Zr-doped HfO<sub>2</sub> glass (16 cation % Zr); r2SCAN with HSE06's shift (remark: a learned potential made the glass); calculated E<sub>g</sub> (Tauc) 5.299 eV; refractive index at 633 nm 2.110
Ge–As–Se glass (17 at.% Ge, 7 at.% As and 76 at.% Se); r2SCAN with HSE06's shift (remark: a learned potential made the glass; this method failed a lab check: Tauc gap, between like materials); calculated E<sub>g</sub> (Tauc) 1.769 eV
amorphous In57Sn43 oxide; r2SCAN with HSE06's shift (remark: a learned potential made the glass); calculated E<sub>g</sub> (Tauc) 2.08 eV; refractive index at 633 nm 2.115
Sn<sub>0.46</sub>Zn<sub>0.28</sub>W<sub>0.17</sub>Si<sub>0.09</sub>O<sub>x</sub> glass; r2SCAN with HSE06's shift (remark: a learned potential made the glass); calculated E<sub>g</sub> (Tauc) 3.484 eV; refractive index at 633 nm 1.969
Si<sub>0.42</sub>Ti<sub>0.25</sub>Al<sub>0.23</sub>B<sub>0.1</sub>O<sub>x</sub> glass; r2SCAN with HSE06's shift (remark: a learned potential made the glass); calculated E<sub>g</sub> (Tauc) 4.52 eV; refractive index at 633 nm 1.684
SiMgO<sub>x</sub> glass (Si:Mg = 91:9); r2SCAN with HSE06's shift (remark: a learned potential made the glass); calculated E<sub>g</sub> (Tauc) 7.398 eV; refractive index at 633 nm 1.492
amorphous Hf53Mg47 oxide; r2SCAN with HSE06's shift (remark: a learned potential made the glass); calculated E<sub>g</sub> (Tauc) 5.528 eV; refractive index at 633 nm 1.943
Ti<sub>0.54</sub>Bi<sub>0.3</sub>Ga<sub>0.16</sub>O<sub>x</sub> glass; r2SCAN with HSE06's shift (remark: a learned potential made the glass); calculated E<sub>g</sub> (Tauc) 3.733 eV; refractive index at 633 nm 2.350
Ta<sub>0.71</sub>Ge<sub>0.05</sub>Te<sub>0.24</sub>O<sub>x</sub> glass; r2SCAN with HSE06's shift (remark: a learned potential made the glass); calculated E<sub>g</sub> (Tauc) 4.332 eV; refractive index at 633 nm 2.088